First-principles data

| Compound | Space group | Functional | Result |
|---|---|---|---|
| Hf5TiSi6 | C2 | r2SCAN | conventional cell volume (Z = 2) 397.5 Å³ |
| Y-Co-Ga compound Y₂CoGa₈ | P4/mmm, #123 | MACE-MPA-0 (machine-learned potential) | conventional cell volume 201.2 Å³; number of formula units Z 1; volume per atom 18.29 Å³ |
| GaAl₄P₅ (gallium aluminum phosphide) | I4̄, #82 | SevenNet-l3i5+D3(BJ) (machine-learned potential) | conventional cell volume 403.8 Å³; number of formula units Z 2 |
| Ta5Nb2Co6 | R-3m | MACE-MPA-0 (machine-learned potential) | conventional cell volume (hexagonal axes, 39 atoms) 563.4 Å³ |
| Ti-Rh-Au-Sn compound TiRhAuSn | F4̄3m, #216 | LAK | conventional cell volume 283.0 Å³; number of formula units Z 4 |
| LiAgGeO₃ | Pmm2, #25 | PBE | conventional cell volume (Z = 2) 168.3 Å³; volume per atom 14.02 Å³ |
| La₄IrTe₂Se | P2/m, #10 | r²SCAN+rVV10 | conventional cell volume 247.5 Å³; number of formula units Z 1 |
| NiSi2 | Fm-3m | LDA | conventional cell volume 154.2 Å³; number of formula units Z 4 |
| Hf₆Zn₆O (hafnium zinc oxide) | Fd3̄m, #227 | r2SCAN | conventional cell volume (104 atoms) 1673 Å³ |
| Ga₅AlP₄Sb₂ | P3m1, #156 | optB88-vdW | conventional cell volume 289.8 Å³; number of formula units Z 1 |
| CuCr2S4 | I41/amd | PBEsol | conventional cell volume (Z = 4) 453.9 Å³ |
| Ba₂SnTiO₆ (barium tin titanium oxide) | P4/mmm, #123 | SevenNet-0 (machine-learned potential) | conventional cell volume 138.9 Å³; number of formula units Z 1; volume per atom 13.89 Å³ |